{"formula": "Cu2HgSiS4", "sg": "I-42m", "xc": "DFT (r2SCAN)", "average linear thermal expansivity at T = 300 K [ppm/°C]": 10.2, "average linear CTE (300–1000 K) [ppm/°C]": 11.1, "mean linear CTE at 300 K (full QHA) [ppm/°C]": 10.7, "average Gruneisen parameter at 300 K": 1.25, "(∂P/∂T)_V at 300 K [MPa/K]": 2.4, "relative volume increase due to zero-point motion [% of volume]": 0.61}
{"formula": "GaGeF5", "sg": "Immm", "xc": "DFT (r2SCAN)", "absolute value of the nuclear quadrupole coupling constant of germanium [MHz]": 26.2, "highest NQR transition frequency for Ge [MHz]": 4.15}
{"formula": "Zr4MnFe3", "sg": "P4/mmm", "xc": "r²SCAN+SOC", "orbital moment of Mn for c-axis magnetisation [Bohr magnetons]": -0.018}
{"formula": "CoPt6Cu", "sg": "P4/mmm", "xc": "DFT (r2SCAN)", "unsigned on-site spin magnetic moment (Co, w/ SOC) [Bohr magnetons]": 2.30}